We ran r2SCAN+rVV10 on Ba6TeS4 (space group Cmcm) (at 300 K) and found that its cubic forces at classical thermal displacements percent of harmonic is 22, its four phonon percent of heat carrying phonons scattering is 13 and its tunnelling percent of conductivity is 7.
When zinc sulfide (space group P63mc) (at 600 K) is calculated with r2SCAN meta-GGA, the cubic forces at classical thermal displacements percent of harmonic is 28, the four phonon percent of heat carrying phonons scattering is 31 and the tunnelling percent of conductivity is 5.
When calcium orthotellurate (space group R-3) (at 600 K) is calculated with r2SCAN meta-GGA, the cubic forces at classical thermal displacements percent of harmonic is 20, the four phonon percent of heat carrying phonons scattering is 6 and the tunnelling percent of conductivity is 12.
When MnZnAsO6 (space group P-31c) (at 300 K) is calculated with r2SCAN+U, the cubic forces at classical thermal displacements percent of harmonic is 16, the four phonon percent of heat carrying phonons scattering is 9 and the tunnelling percent of conductivity is 7.
When chrysoberyl (beryllium aluminate) (at 300 K) is calculated with r2SCAN meta-GGA, the cubic forces at classical thermal displacements percent of harmonic is 11, the four phonon percent of heat carrying phonons scattering is 3 and the tunnelling percent of conductivity is 3.
We ran r2SCAN meta-GGA on Hf3O3N2 (space group Cmcm) (at 300 K) and found that its cubic forces at classical thermal displacements percent of harmonic is 12, its four phonon percent of heat carrying phonons scattering is 5 and its tunnelling percent of conductivity is 2.
We ran r2SCAN+rVV10 on Pt2SnSe6 (space group C2/m) (at 300 K) and found that its cubic forces at classical thermal displacements percent of harmonic is 15, its four phonon percent of heat carrying phonons scattering is 6 and its tunnelling percent of conductivity is 0.00.
We ran r2SCAN meta-GGA on PtNa2H4 (space group I4/mmm) (at 300 K) and found that its cubic forces at classical thermal displacements percent of harmonic is 23, its four phonon percent of heat carrying phonons scattering is 13 and its tunnelling percent of conductivity is 7.
When ordered Ge0.75Si0.25O2 (space group P3221) (at 600 K) is calculated with r2SCAN meta-GGA, the cubic forces at classical thermal displacements percent of harmonic is 20, the four phonon percent of heat carrying phonons scattering is 33 and the tunnelling percent of conductivity is 28.
When Zn2SrO3 (space group Immm) (at 300 K) is calculated with r2SCAN meta-GGA, the cubic forces at classical thermal displacements percent of harmonic is 20, the four phonon percent of heat carrying phonons scattering is 10 and the tunnelling percent of conductivity is 10.
When Sr4OBr6 (space group P63mc) (at 300 K) is calculated with r2SCAN+rVV10, the cubic forces at classical thermal displacements percent of harmonic is 20, the four phonon percent of heat carrying phonons scattering is 12 and the tunnelling percent of conductivity is 26.
We ran r2SCAN meta-GGA on RuZnTeO6 (space group P42nm) (at 600 K) and found that its cubic forces at classical thermal displacements percent of harmonic is 19, its four phonon percent of heat carrying phonons scattering is 9 and its tunnelling percent of conductivity is 8.
When VIn2Te4 (space group P-3m1) (at 600 K) is calculated with r2SCAN+rVV10, the cubic forces at classical thermal displacements percent of harmonic is 29, the four phonon percent of heat carrying phonons scattering is 17 and the tunnelling percent of conductivity is 2.
We ran r2SCAN meta-GGA on Sr2Cu2O5 (space group Pbam) (at 300 K) and found that its cubic forces at classical thermal displacements percent of harmonic is 21, its four phonon percent of heat carrying phonons scattering is 10 and its tunnelling percent of conductivity is 13.
We ran r2SCAN+rVV10 on Sr2SbH (space group P4/nmm) (at 300 K) and found that its cubic forces at classical thermal displacements percent of harmonic is 18, its four phonon percent of heat carrying phonons scattering is 20 and its tunnelling percent of conductivity is 2.
We ran r2SCAN meta-GGA on Ti2Ni2GeSb (space group I-42d) (at 300 K) and found that its cubic forces at classical thermal displacements percent of harmonic is 15, its four phonon percent of heat carrying phonons scattering is 3 and its tunnelling percent of conductivity is 3.
When Ba2PrSbO6 (space group R-3) (at 300 K) is calculated with r2SCAN meta-GGA, the cubic forces at classical thermal displacements percent of harmonic is 15, the four phonon percent of heat carrying phonons scattering is 28 and the tunnelling percent of conductivity is 28.
When In2CaF8 (space group C2/m) (at 300 K) is calculated with r2SCAN meta-GGA, the cubic forces at classical thermal displacements percent of harmonic is 20, the four phonon percent of heat carrying phonons scattering is 24 and the tunnelling percent of conductivity is 20.
We ran r2SCAN meta-GGA on dolomite calcium magnesium carbonate (space group R-3) (at 600 K) and found that its cubic forces at classical thermal displacements percent of harmonic is 18, its four phonon percent of heat carrying phonons scattering is 25 and its tunnelling percent of conductivity is 17.
We ran r2SCAN meta-GGA on BaZn(CO3)F2 (space group P63/m) (at 300 K) and found that its cubic forces at classical thermal displacements percent of harmonic is 15, its four phonon percent of heat carrying phonons scattering is 11 and its tunnelling percent of conductivity is 15.